compound & theory & remark & result \\
\hline
I-42d MgGeAs2(001) on I-42d ZnSnAs2(100) & r2SCAN+rVV10 & - & work of separation W_sep 2.06 J/m^2; d_min across the interface 2.40 Å \\
Pm-3m NdCd(100) on Pmmn Ag3Sn(001) & r2SCAN+rVV10 & - & ideal work of separation 2.31 J/m^2; minimum atom–atom distance between film and substrate 2.98 Å; contact potential difference Φ(NdCd) − Φ(Ag3Sn) -1.43 eV \\
Ce(111) on top of LiYF4(112) & r2SCAN+rVV10 & this method failed a lab check: a work of adhesion's change between two substrates & ideal work of separation 0.73 J/m^2; adhesion energy W_ad (capped at twice the metal's surface energy) 0.73 J/m^2; contact angle θ 119 ° \\
Pm-3m LaSn3(110)/Pnma P2O5(100) & r2SCAN+rVV10 & this method failed a lab check: work of separation & ideal work of separation 0.45 J/m^2 \\
I41/amd HfSiO4(100) on Pm-3m KMgF3(100) & r2SCAN+rVV10 & - & ideal work of separation 1.17 J/m^2; minimum atom–atom distance between film and substrate 1.92 Å; potential step due to the interface dipole 1.79 eV \\
Fm-3m Ir2P(110)/Fd-3m Bi2Sn2O7(110) & r2SCAN+rVV10 & this method failed a lab check: work of separation & ideal work of separation 1.13 J/m^2 \\
P6_3/mmc Mg(0001)/Im-3 IrAs3(100) & r2SCAN+rVV10 & this method failed a lab check: work of separation & ideal work of separation 1.88 J/m^2 \\
P6/mmm TaB2(10-11)/Fm-3m Na2O(110) & r2SCAN+rVV10 & this method failed a lab check: work of separation & ideal work of separation 1.24 J/m^2 \\
R32 Ni3Se2(01-12) on P21/m ZrS3(001) & r2SCAN+rVV10 & this method failed a lab check: work of separation & ideal work of separation 0.22 J/m^2 \\
Pm-3m PrMg(100)/R-3 La4Ti3O12(0001), lattice match 4 & r2SCAN+rVV10 & this method failed a lab check: work of separation & ideal work of separation 1.66 J/m^2 \\
Au(111) on top of YOF(0001) & r2SCAN+rVV10 & this method failed a lab check: a work of adhesion's change between two substrates & ideal work of separation 0.46 J/m^2; adhesion energy W_ad (capped at twice the metal's surface energy) 0.46 J/m^2; contact angle θ 129 ° \\
Fm-3m YB12(110)/Pna2_1 ZnSiN2(010) & r2SCAN+rVV10 & this method failed a lab check: work of separation & ideal work of separation 3.09 J/m^2 \\